DFT results

PET-OMat-S (machine-learned potential) run on orthorhombic TbYAl8 in Imm2 finished: volume of the conventional unit cell = 382.4 Å³, number of atoms in the cell = 20, volume per atom = 19.12 Å³
PET-OMat-S (machine-learned potential) run on rhombohedral K6NbSbSe8 in R3 finished: unit cell volume (hexagonal axes, Z = 3) = 1631 Å³, volume per atom = 33.98 Å³
PET-OMat-S (machine-learned potential) run on Hf4Fe2IrRh in P4/mmm finished: cell volume V (Z = 1) = 133.6 Å³
DFT-r2SCAN run on tetragonal Mn2CoAl2Ge in P4/mmm finished: conventional cell volume = 79.92 Å³, number of atoms in the cell = 6
r2SCAN+rVV10 run on CoMn2NbO6 in P1 finished: unit-cell volume (Z = 1) = 108.1 Å³, volume per atom = 10.81 Å³
DFT (LDA) run on cubic Ca4SiI4 in P-43m finished: cell volume V (Z = 1) = 357.7 Å³
SevenNet-0 (machine-learned potential) run on Ca2NiP in Amm2 finished: unit cell volume = 172.1 Å³, number of atoms in the cell = 8
r2SCAN+D4 run on Hg3AlCl4 in P-1 finished: unit cell volume (Z = 2) = 436.2 Å³